Calculated properties

| formula | symmetry | case | method | remark | result | experimental value |
|---|---|---|---|---|---|---|
| KNa2TlBrCl3 | Pm | -1.5% biaxial strain in the (001) plane | CAM-B3LYP | - | lowest optical phonon at the zone centre (negative if imaginary) 47.74 cm⁻¹ | - |
| K3AuSe2 | R-3c | - | r2SCAN+rVV10 shifted to the HSE06 gap | - | refractive index at 589 nm (across c) 1.92; refractive index at 589 nm (along c) 2.36 | - |
| LaBiO2Te | I4mm | on the lattice of LaYO2Te | PET-OMat-S (machine-learned potential) | - | lowest optical phonon at the zone centre (negative if imaginary) 50.19 cm⁻¹ | - |
| K3Ag3P2 | R-3m | - | r²SCAN | - | lattice constant a 5.930 Å; lattice constant c 20.80 Å; density 3.955 g/cm³; mean distance to the nearest neighbour 2.810 Å; mean distance from P to its 3 nearest neighbours 2.456 Å | - |
| β-Ga2O3(010) with a V3B2 overlayer | - | - | r2SCAN with HSE06 band edges | this method failed its lab check | electron barrier 0.33 eV; hole barrier 3.86 eV | - |
| LiNiGa | P63/mmc | - | r²SCAN | - | volume 12.5 Å³/atom | - |
| La3FeBi | Pm-3m | - | r2SCAN+rVV10 | - | volume 28.6 Å³/atom | - |
| hafnon (HfSiO4) | - | +1% uniaxial strain along [001] | GAM | - | hole mass (harmonic mean over directions) 2.368 m_e; energy relative to the unstrained cell 1.077 meV/atom; uniaxial stress, positive in tension 3.442 GPa | - |
| Sc3CrPd12 | P4/mmm | - | r²SCAN | - | log moment slope with log volume 0.55; hydrostatic bulk modulus 160 GPa | - |
| Ca2RhSbO6 | P21/c | - | r²SCAN | - | shear modulus 81.8 GPa; Young's modulus 212 GPa; Poisson ratio 0.30; density 5.67 g/cm³; hydrostatic bulk modulus 174 GPa; universal anisotropy index 0.40 | - |
| Cd3ZnTe4 | I-42m | - | G0W0 with spin-orbit coupling | - | calculated band gap 1.72 eV | - |
| KMgVBr6 | C2/c | - | r2SCAN+U+rVV10 | - | electrons per atom (filled shells, K 3p) 6.0; band centre from the valence band top (filled shells, K 3p) -12.24 eV; electrons per atom (filled shells, V 3d) 3.4; band centre from the valence band top (filled shells, V 3d) -1.61 eV; electrons per atom (filled shells, Br 4p) 5.6; band centre from the valence band top (filled shells, Br 4p) -1.82 eV | - |
| TlHoSe2 | R-3m | - | HSE | 4f levels left out | calculated band gap 1.67 eV | - |
| LaAlTe2 | Pm | - | HSE06 with spin–orbit coupling | - | undoped Seebeck coefficient (300 K) 357 μV/K; undoped Seebeck coefficient (600 K) 162 μV/K; undoped Seebeck coefficient (900 K) 93 μV/K | - |
| KPdAu3C6N6 | P312 | - | r²SCAN | doubtful: a missing or small moment may come from starting with too little spin, or none | formation energy 0.26 eV/atom | - |
| Nd(IO3)3 | P21/c | Hf substitutional on Nd (HfNd), in equilibrium with the phases into which the crystal would decompose | r2SCAN with HSE06 band edges | - | formation energy with Fermi level at valence band top (charge 0) 3.15 eV; formation energy with Fermi level at valence band top (charge -1) 5.83 eV | - |
| Tl2BaPuCl8 | P2/m | - | r2SCAN+rVV10 | - | magnetisation 0.13 T | - |
| Sc2CoZnC | P4/mmm | - | r²SCAN | - | states at the Fermi level per eV per atom of its element (Sc 3d) 0.56; states at the Fermi level per eV per atom of its element (Co 3d) 0.70; states at the Fermi level per eV per atom of its element (Zn 3d) 0.009; states at the Fermi level per eV per atom of its element (C 2p) 0.12 | - |
| SiC | Pbca | start: r²SCAN, carriers: holes | G₀W₀@r2SCAN, with spin-orbit coupling where it matters, averaged at 300 K, over all directions | - | mean hole mass by G0W0 1.13 mₑ | SiC (alpha, wurtzite, P63mc): hole mass 1 m_e (300 K) |
| BOS | P1 | - | r2SCAN+rVV10 and r2SCAN | - | hole Frohlich coupling 0.453; hole polaron binding 51 meV; hole polaron mass 0.98 m_e; mean longitudinal polar phonon 112 meV | - |
| ZrCu3S4 | P-43m | on the lattice of TiCu3S4 | GGA-PBEsol | - | phonon-limited resistivity at 300 K 78.2 μΩ cm | - |
| Ti2MnRu | P4/mmm | - | r²SCAN | - | volume 14.0 Å³/atom | - |
| CdSiAsP | Cc | - | r²SCAN | - | band centre from the valence band top (filled shells, As 4p) -2.63 eV; electrons per atom (filled shells, P 3p) 4.1; band centre from the valence band top (filled shells, P 3p) -3.03 eV | - |
| ZrTe3O8 | Ia-3 | - | r2SCANh | - | formation energy -1.74 eV/atom | - |
| K2Ca2NpO6 | C2/m | - | r²SCAN | - | nearest neighbours (Np–O) 2.07 Å; nearest neighbours (Ca–O) 2.33 Å; nearest neighbours (K–O) 2.76 Å | - |
| 6H-ZnS | P63mc | Zn vacancy, site 2b at 1/3 2/3 0.83 | HSE | further charges may be stable | transition level above valence band (+2/0) 0.61 eV; transition level below conduction band (+2/0) 2.78 eV; transition level above valence band (0/-2) 0.99 eV; transition level below conduction band (0/-2) 2.40 eV | - |
| SrHg(SeO3)2 | R-3 | - | r²SCAN | - | energy above hull 75 meV/atom; cohesive energy 3.74 eV/atom; density 5.68 g/cm³; formation energy with spin-orbit coupling -1.298 eV/atom | - |
| Y2AgAuSe4 | P-6m2 | - | r2SCAN+rVV10 | - | energy above hull 136 meV/atom; cohesive energy 4.59 eV/atom; density 5.55 g/cm³; formation energy with spin-orbit coupling -1.272 eV/atom | - |
| VRuAs | F-43m | N on As's site, in the growth that favours it most | r2SCAN with HSE06 band edges | further charges may be stable | formation energy with Fermi level at valence band top (charge +2) 5.06 eV; formation energy with Fermi level at valence band top (charge +1) 5.36 eV; formation energy with Fermi level at valence band top (charge 0) 5.50 eV; formation energy with Fermi level at valence band top (charge -2) 8.28 eV | - |
| MnAu2 | I4/mmm | on the lattice of TiAu2 | MACE-MPA-0 (machine-learned potential) | without LO-TO splitting | highest zone-center phonon frequency 160 cm-1 | - |
| PdCu6Zn | P-6m2 | - | r²SCAN | - | unscreened plasma energy of free electrons 6.44 eV; least unscreened plasma energy over polarisations 5.93 eV; plasmonic quality −ε1/ε2 at 633 nm 0.92; sunlight absorbed by an opaque piece 25 %; daylight through a 10 nm film 28 %; width of hyperbolic range 0.00 eV | - |
| ZnSiO3(100) on MgB9N(0001) | - | - | r2SCAN+rVV10 | - | work of separation 1.47 J/m²; shortest distance across 1.43 Å; interface dipole -0.29 eV | - |